Pd4S (space group P-421c, No. 114), (102) slab by r2SCAN → sulfur adsorption energy calculated with the r²SCAN functional -1.523 eV